Calculated properties

r²SCAN run on BaSrMgWO6 [F-43m] finished: energy of formation = -3.0 eV per atom
HSE06 run on Cs2GaH3P4O14(001) slab [P21/c], O-terminated, with H beneath, from the bulk band edges finished: surface ionization energy = 6.9 eV
r2SCAN+rVV10 run on amorphous Bi58W18Nb12Ta12 oxide (remark: a learned potential made the glass) finished: harmonic heat capacity (100 K) = 0.139 J/(g K), harmonic heat capacity (150 K) = 0.187 J/(g K), harmonic heat capacity (200 K) = 0.223 J/(g K), harmonic heat capacity (250 K) = 0.250 J/(g K), harmonic heat capacity (300 K) = 0.269 J/(g K), harmonic heat capacity (400 K) = 0.295 J/(g K)
r2SCAN with spin–orbit coupling run on Ag2MnGaS4 [I-4] finished: spin magnetisation = 0.27 T
r²SCAN run on SrCaLaSbO6 [P-1] finished: elastic constant (C44) = 54.8 GPa, elastic constant (C55) = 51.0 GPa, elastic constant (C66) = 71.8 GPa, elastic constant (C14) = -4.7 GPa, elastic constant (C15) = 1.5 GPa, elastic constant (C16) = 5.0 GPa
HSE06 run on ordered Mg0.125Zn0.875O [F-43m] finished: calculated band gap = 2.7 eV
r2SCAN with HSE06 band edges run on ordered Hf0.25Zr0.75O2 [P1], Nb substitutional on Zr (NbZr), site 1a at 0.53 1.0 0.5 finished: zero phonon line (hole capture at charge 0) = 3.80 eV, relaxation energy (hole capture at charge 0) = 0.78 eV, mean phonon energy (hole capture at charge 0) = 73 meV, lower bound on the Huang Rhys factor (hole capture at charge 0) = 10.6, emission peak if radiative (hole capture at charge 0) = 3.02 eV
r²SCAN run on MgMn2As2 [P-3m1] finished: free path beyond which half of the heat is carried at 300 K by the Boltzmann equation in r2SCAN = 10.4 nm, share of the heat-carrying phonons' scattering that is by four-phonon collisions at 300 K by the Boltzmann equation in r2SCAN = 9.3 %
HSE06 run on In27AsP26 [F-43m] finished: calculated band gap = 1.4 eV
HSE06 with spin–orbit coupling run on BaVO2(PO4) [P21/c], electrons (remark: The electrons are so heavy that they may hop rather than move in bands, which the calculation assumes) finished: Seebeck coefficient at 300 K (doping 1e+18 per cm³) = -721 μV/K, Seebeck coefficient at 300 K (doping 1e+19 per cm³) = -523 μV/K, Seebeck coefficient at 300 K (doping 1e+20 per cm³) = -325 μV/K, Seebeck coefficient at 300 K (doping 1e+21 per cm³) = -130 μV/K
HSE06 with spin–orbit coupling run on ordered ZnGe0.5Si0.5P2 [I-4] finished: undoped conductivity over relaxation time (a, 900 K) = 6e-05 ×10¹⁸ per Ω m s, undoped conductivity over relaxation time (c, 900 K) = 7.8e-05 ×10¹⁸ per Ω m s
r2SCAN+DMFT at 600 K with no U on the anions, paramagnetic run on Sr2Ti2O5 [P4/mmm], double counting: following, bands: r2scan, kelvin: 600, wavelength: 633 finished: energy of the lowest plasmon by DMFT, for the best-conducting or the mean polarisation = 2.32 eV
r²SCAN run on RbBiIn2Cl6 [R3] (remark: doubtful: it relaxed to a cell whose proportions differ from the given one's by over 8%) finished: calculated band gap = 3.2 eV
r²SCAN run on Y5Mg4Pd(001) slab [P4/mmm], Y-terminated, with Mg, Y, Mg, Y and Pd beneath finished: work function = 3.0 eV
r²SCAN run on BaSiN2 [Cmce], at 300 K finished: median free path (heat carriers) = 31 nm, median speed (heat carriers) = 2.8 km/s, median lifetime (heat carriers) = 12 ps
r²SCAN run on ScHf2Rh4Zn [R-3m] finished: field gradient's asymmetry (Zn) = 0.00, quadrupole coupling size (Zn) = 0.123 MHz, highest NQR line (Zn) = 0.037 MHz